DFT results

DFT-LDA predicts that the cobalt nickel arsenide CoNiAs (space group P4/nmm) (remark: doubtful: it includes the strain energy of another functional's geometry) has an energy per atom referenced to the P-62m structure of -71.62 meV/atom.